monoclinic LaAgGa (space group C2/m) by DFT (r2SCAN) => shear modulus of elasticity 30.6 GPa, Young modulus 78.8 GPa, Poisson ratio (ν) 0.29, density ρ 7.32 g/cm³, incompressibility K 59.4 GPa, universal anisotropy index (5G_V/G_R + K_V/K_R − 6) 0.40
CsCOF3 (space group P21/c) by DFT (r2SCAN) => shear modulus of elasticity 5 GPa, Young modulus 12 GPa
tetragonal CaCrNiP2 (space group I-4m2) by DFT (r2SCAN) => shear modulus of elasticity 37.0 GPa, Young modulus 95.5 GPa, Poisson ratio (ν) 0.29, density ρ 4.32 g/cm³, incompressibility K 69.1 GPa, universal anisotropy index (5G_V/G_R + K_V/K_R − 6) 2.1
MoPd8 (space group I4/mmm) by DFT (r2SCAN) => shear modulus of elasticity 70 GPa, Young modulus 187 GPa
HfNb2C3 (space group Immm) by DFT (r2SCAN) => shear modulus of elasticity 211 GPa, Young modulus 510 GPa
hexagonal LaPt3Ga2 (space group P6/mmm) by DFT (r2SCAN) => shear modulus of elasticity 73 GPa, Young modulus 190 GPa
tetragonal CeCuOS (space group P4/nmm) by DFT (r2SCAN) => shear modulus of elasticity 42.1 GPa, Young modulus 109 GPa, Poisson ratio (ν) 0.29, density ρ 6.36 g/cm³, incompressibility K 87.0 GPa, universal anisotropy index (5G_V/G_R + K_V/K_R − 6) 0.27
tetragonal La2Cu4GaAl3 (space group P-4m2) by DFT (r2SCAN) => shear modulus of elasticity 28.5 GPa, Young modulus 77.2 GPa, Poisson ratio (ν) 0.36, density ρ 6.09 g/cm³, incompressibility K 89.3 GPa
tetragonal BaPtGa3 (space group I4mm) by DFT (r2SCAN) => shear modulus of elasticity 32.1 GPa, Young modulus 83.8 GPa, Poisson ratio (ν) 0.30, density ρ 8.24 g/cm³, incompressibility K 70.5 GPa, universal anisotropy index (5G_V/G_R + K_V/K_R − 6) 0.27
orthorhombic Hf2ZrSi (space group Cmcm) by DFT (r2SCAN) => shear modulus of elasticity 69.0 GPa, Young modulus 175 GPa, Poisson ratio (ν) 0.27, density ρ 9.75 g/cm³, incompressibility K 126 GPa, universal anisotropy index (5G_V/G_R + K_V/K_R − 6) 0.20
cubic rubidium hexabromoantimonate(IV) (space group Fm-3m) by r²SCAN+rVV10 => shear modulus of elasticity 8.7 GPa, Young modulus 22.6 GPa, Poisson ratio (ν) 0.29, density ρ 4.30 g/cm³, incompressibility K 18.2 GPa, universal anisotropy index (5G_V/G_R + K_V/K_R − 6) 0.54
monoclinic Sr2Al2Ge2P (space group C2/m) by DFT (r2SCAN) => shear modulus of elasticity 26.9 GPa, Young modulus 68.3 GPa, Poisson ratio (ν) 0.27, density ρ 3.96 g/cm³, incompressibility K 47.3 GPa, universal anisotropy index (5G_V/G_R + K_V/K_R − 6) 2.3
trigonal Li6MnV2O6 (space group P-3m1) by r²SCAN+U => shear modulus of elasticity 80 GPa, Young modulus 197 GPa
tetragonal Ru2ZrGa (space group P4/mmm) by DFT (r2SCAN) => shear modulus of elasticity 86.7 GPa, Young modulus 228 GPa, Poisson ratio (ν) 0.32, density ρ 9.87 g/cm³, incompressibility K 206 GPa, universal anisotropy index (5G_V/G_R + K_V/K_R − 6) 0.14
La2SbP (space group R-3m) by r²SCAN+rVV10 => shear modulus of elasticity 39.1 GPa, Young modulus 97.9 GPa, Poisson ratio (ν) 0.25, density ρ 5.76 g/cm³, incompressibility K 66.3 GPa, universal anisotropy index (5G_V/G_R + K_V/K_R − 6) 1.0
tetragonal Ta3W4 (space group I4/mmm) by DFT (r2SCAN) => shear modulus of elasticity 113 GPa, Young modulus 297 GPa
monoclinic RhTe2S6 (space group C2/m) by r²SCAN+rVV10 => shear modulus of elasticity 14.7 GPa, Young modulus 38.5 GPa, Poisson ratio (ν) 0.31, density ρ 4.49 g/cm³, incompressibility K 27.2 GPa, universal anisotropy index (5G_V/G_R + K_V/K_R − 6) 3.4
rhombohedral ThHfN2 (space group R-3m) by DFT (r2SCAN) => shear modulus of elasticity 144 GPa, Young modulus 353 GPa
Na3Sr2TaO6 (space group C2/m) by DFT (r2SCAN) => shear modulus of elasticity 41 GPa, Young modulus 102 GPa
trigonal Pd7Pt2 (space group P-31m) by DFT (r2SCAN) => shear modulus of elasticity 60.4 GPa, Young modulus 165 GPa, Poisson ratio (ν) 0.36, density ρ 13.9 g/cm³, incompressibility K 201 GPa, universal anisotropy index (5G_V/G_R + K_V/K_R − 6) 0.86
triclinic C13H21ClO4 (space group P-1) by r²SCAN+rVV10 => shear modulus of elasticity 4.7 GPa, Young modulus 12.4 GPa, Poisson ratio (ν) 0.32, density ρ 1.39 g/cm³, incompressibility K 11.0 GPa, universal anisotropy index (5G_V/G_R + K_V/K_R − 6) 4.5
Ba5(O2)(PO4)3 (space group P63/m) by DFT (r2SCAN) => shear modulus of elasticity 27.6 GPa, Young modulus 73.2 GPa, Poisson ratio (ν) 0.33, density ρ 4.77 g/cm³, incompressibility K 70.1 GPa, universal anisotropy index (5G_V/G_R + K_V/K_R − 6) 0.12
Sr4PtSb2 (space group I-42d) by DFT (r2SCAN) => shear modulus of elasticity 18 GPa, Young modulus 46 GPa
orthorhombic TaNbCo (space group Fmmm) by DFT (r2SCAN) => shear modulus of elasticity 73 GPa, Young modulus 199 GPa